Simulation summary

Crystal & Symmetry & Functional & Result \\
\hline
lithium yttrium tungstate & P2/c & r²SCAN shifted to the HSE06 gap & refractive index at 589 nm for light polarized along b 2.07; refractive index n for 589 nm light polarised nearly normal to the b–c plane 2.11; refractive index at 8° from [001] at a wavelength of 589 nm 2.18 \\
Fr$_{4}$O$_{5}$At & I4 & r²SCAN+rVV10 shifted to the HSE06 gap & ordinary refractive index at 589 nm 2.22; refractive index n$_{c}$ at 589 nm 1.81 \\
AgSbOSe & P4/nmm & r²SCAN shifted to the HSE06 gap & ordinary refractive index at 589 nm 4.08; refractive index n$_{c}$ at 589 nm 4.44 \\
Rb$_{2}$Cu$_{2}$PaSe$_{4}$ & C2/m & r²SCAN+rVV10 shifted to the HSE06 gap & RI (λ = 589 nm, ⊥ ab plane) 2.38; refractive index at 589 nm for light polarized along b 2.62; refractive index along the a axis at 589 nm 2.69 \\
In$_{2}$SbP & I-42d & r²SCAN+rVV10 shifted to the HSE06 gap & ordinary refractive index at 589 nm 4.15; refractive index n$_{c}$ at 589 nm 4.23 \\
KTlBe$_{2}$F$_{8}$ & C2/m & r²SCAN shifted to the HSE06 gap & refractive index at 589 nm for light polarized along b 1.42; refractive index along the a axis at 589 nm 1.43; RI (λ = 589 nm, ⊥ ab plane) 1.45 \\
Pb(OH)Br & Pnma & r²SCAN shifted to the HSE06 gap+SOC & refractive index along the a axis at 589 nm 2.21; refractive index at 589 nm for light polarized along b 2.27; refractive index n$_{c}$ at 589 nm 2.31 \\
AgSnO(AsO4) & C2/c & r²SCAN shifted to the HSE06 gap & refractive index at 589 nm for light polarized at 54° to a 1.92; refractive index at 29° from [001] at a wavelength of 589 nm 1.93; refractive index at 589 nm for light polarized along b 1.95 \\